First-principles data

formula; symmetry; expt.; theory; result
YBiFe6B8O24; #3; -; r2SCAN+U; "E_hull 15 meV per atom; density 4.55 g/cm3; SOC-corrected formation energy -2.314 eV per atom"
Pb3(AsO4)2; R-3m; "Pb3(AsO4)2 (P21/c): formation enthalpy -1780.2 kJ/mol (298 K); Pb3(AsO4)2 (phase not stated): density 7.8 g/cm³"; r²SCAN; "E_hull 22 meV per atom; atomization energy per atom 4.27 eV per atom; density 7.92 g/cm3; SOC-corrected formation energy -1.346 eV per atom"
GaCa3N3; #64; -; r²SCAN; "E_hull 61 meV per atom; atomization energy per atom 4.25 eV per atom; density 3.78 g/cm3"
CrGe2F6; #15; -; r2SCAN+U+rVV10; "E_hull 202 meV per atom; density 3.50 g/cm3"
CuK3P2S7; #14; -; r2SCAN+rVV10; "E_hull 0.0 meV per atom; atomization energy per atom 3.63 eV per atom; density 2.43 g/cm3"
MgNbFeIr; F-43m; -; r²SCAN; "E_hull 111 meV per atom; atomization energy per atom 5.23 eV per atom; density 10.05 g/cm3; SOC-corrected formation energy -0.246 eV per atom"
RuTlNaF6; #149; -; r²SCAN; "E_hull 28 meV per atom; atomization energy per atom 3.91 eV per atom; density 4.54 g/cm3; SOC-corrected formation energy -2.248 eV per atom"
VOF2; P21/c; VOF2 (phase not stated): density 3.396 g/cm³ (293 K, pycnometry); r2SCAN+U; "E_hull 27 meV per atom; density 3.53 g/cm3"
LaTiTaO6; C2; -; r²SCAN; "E_hull 16 meV per atom; atomization energy per atom 7.20 eV per atom; density 6.49 g/cm3; SOC-corrected formation energy -3.460 eV per atom"
silver cyanide; #160; density 3.95 g/cm³ (given as specific gravity); r2SCAN+rVV10; "E_hull 507 meV per atom; atomization energy per atom 4.73 eV per atom; density 4.43 g/cm3"
V2GaLaO8; #164; -; r²SCAN; "E_hull 52 meV per atom; atomization energy per atom 5.99 eV per atom; density 4.30 g/cm3"
C24H32N2O4; #2; -; r2SCAN+rVV10; "E_hull 160 meV per atom; atomization energy per atom 4.72 eV per atom; density 1.33 g/cm3"
Ga2BiSe4; #126; -; r2SCAN+rVV10; "E_hull 0.0 meV per atom; atomization energy per atom 3.40 eV per atom; density 5.85 g/cm3; SOC-corrected formation energy -0.603 eV per atom"
CuKRbF4; #63; -; r2SCAN+U; "E_hull 16 meV per atom; density 3.88 g/cm3"
CaSi2B2O8; #2; CaSi2B2O8 (danburite, Pnma): density 3 g/cm³ (single crystal); r²SCAN; "E_hull 159 meV per atom; atomization energy per atom 6.41 eV per atom; density 3.77 g/cm3"
CdCuCsCl6; #149; -; r2SCAN+rVV10; "E_hull 81 meV per atom; atomization energy per atom 2.81 eV per atom; density 3.12 g/cm3"
Li2VO9S2; #108; -; r2SCAN+U; "E_hull 1 meV per atom; density 2.68 g/cm3"
CsSbS2O8; #19; -; r²SCAN; "E_hull 0.0 meV per atom; atomization energy per atom 4.28 eV per atom; density 3.88 g/cm3; SOC-corrected formation energy -1.619 eV per atom"
Zn2Mg2CsP3; #115; -; r²SCAN; "E_hull 6 meV per atom; atomization energy per atom 2.78 eV per atom; density 3.64 g/cm3"
TiKRbCl6; #149; -; r2SCAN+rVV10; "E_hull 93 meV per atom; atomization energy per atom 3.69 eV per atom; density 2.22 g/cm3"
AlCoMnNb; #216; -; r²SCAN; "E_hull 108 meV per atom; atomization energy per atom 4.74 eV per atom; density 7.53 g/cm3"
C2H2AgN7O4; #19; -; r2SCAN+rVV10; "E_hull 803 meV per atom; atomization energy per atom 4.09 eV per atom; density 2.80 g/cm3"
BiLa2Cs3Te6; #12; -; r2SCAN+rVV10; "E_hull 8 meV per atom; atomization energy per atom 3.78 eV per atom; density 5.42 g/cm3; SOC-corrected formation energy -1.386 eV per atom"
Sn5Ca9; #148; -; r²SCAN; "E_hull 14 meV per atom; atomization energy per atom 3.25 eV per atom; density 3.53 g/cm3; SOC-corrected formation energy -0.751 eV per atom"